Simulation summary

monoclinic K₂MgZr₂S₆ (space group C2/m) was studied in r2SCAN+rVV10, where its volume of the conventional unit cell equals 538.6 Å³ and its number of formula units Z equals 2. Within vdW-DF2, 4H-Au (space group P6₃/mmc) is found to have a volume of the conventional unit cell (4 atoms) of 82.83 Å³ and a volume per atom of 20.71 Å³. Within r2SCAN+rVV10, monoclinic PbI₂ (space group C2/m) is found to have a volume of the conventional unit cell (Z = 8) of 970.1 Å³. Within DFT-PBE, orthorhombic Li₂PdO₂ (space group Immm) is found to have a volume of the conventional unit cell (10 atoms) of 106.3 Å³. TaW2Pt (space group P4/nmm) was studied in DFT-r2SCAN, where its volume of the conventional unit cell (Z = 2) equals 130.2 Å³. Within MACE-MPA-0+D3(BJ) (machine-learned potential), In2GaAlO6 (space group Cm) is found to have a volume of the conventional unit cell (20 atoms) of 236.2 Å³ and a volume per atom of 11.81 Å³. orthorhombic Hf₄N (space group Cmmm) was studied in DFT-PBEsol, where its volume of the conventional unit cell equals 181.0 Å³ and its number of formula units Z equals 2. Within r2SCAN+rVV10, rhombohedral Ge₂(SO₃)(SeO₃)₃ (space group R3̄) is found to have a volume of the conventional unit cell (hexagonal axes) of 1367 Å³ and a number of atoms in the cell of 108. Within DFT-r2SCAN, Sr2ScZrO6 (space group C2/m) is found to have a volume of the conventional unit cell of 276.6 Å³ and a number of atoms in the cell of 20. Cu3TeS3Cl (space group R3m) was studied in DFT-PBEsol, where its volume of the conventional unit cell (hexagonal axes) equals 465.0 Å³, its number of atoms in the cell equals 24 and its volume per atom equals 19.38 Å³. B2 MgAg (space group Pm3̄m) was studied in r2SCAN+rVV10, where its volume of the conventional unit cell equals 35.42 Å³ and its number of formula units Z equals 1. monoclinic C₁₀H₄As₂S₂ (space group P2₁/c) was studied in rVV10, where its volume of the conventional unit cell (36 atoms) equals 533.2 Å³. pyrophyllite dehydroxylate (Al₂Si₄O₁₁) was studied in r2SCAN+rVV10, where its volume of the conventional unit cell (Z = 1) equals 217.1 Å³. Within PET-OMat-S (machine-learned potential), cubic Fe₂Rh (space group Fd3̄m) is found to have a volume of the conventional unit cell (24 atoms) of 289.6 Å³. Within DFT-r2SCAN, orthorhombic CaAl₂S₄ (space group Imma) is found to have a volume of the conventional unit cell of 569.8 Å³ and a number of atoms in the cell of 28. Within DFT-HSE06, cubic MgRuIrSn (space group F4̄3m) is found to have a volume of the conventional unit cell (16 atoms) of 246.0 Å³. Within MS2, tetragonal NbTaW₂ (space group P4/mmm) is found to have a volume of the conventional unit cell of 66.02 Å³ and a number of atoms in the cell of 4. cubic Cs₂AuI (space group Fm3̄m) was studied in DFT-HSE06, where its volume of the conventional unit cell (16 atoms) equals 741.5 Å³ and its volume per atom equals 46.34 Å³. SrMnH3 (space group P4/mmm) was studied in DFT-r2SCAN, where its volume of the conventional unit cell (Z = 1) equals 57.50 Å³ and its volume per atom equals 11.50 Å³. Within DFT-PBE, cubic Mg₂Fe₂₁Ge₆ (space group Fm3̄m) is found to have a volume of the conventional unit cell (Z = 4) of 1587 Å³. trigonal SnPt₂Se₆ (space group P3̄1m) was studied in rev-vdW-DF2, where its volume of the conventional unit cell (9 atoms) equals 215.5 Å³ and its volume per atom equals 23.94 Å³. Within r2SCAN+U, CoPdP2O7 (space group C2) is found to have a volume of the conventional unit cell (22 atoms) of 254.5 Å³. monoclinic KCoSnO₄ (space group P2₁/m) was studied in r2SCAN+U, where its volume of the conventional unit cell equals 197.4 Å³ and its number of atoms in the cell equals 14. orthorhombic MgIrSi (space group Pnma) was studied in DFT-r2SCAN, where its volume of the conventional unit cell (12 atoms) equals 184.3 Å³ and its volume per atom equals 15.36 Å³.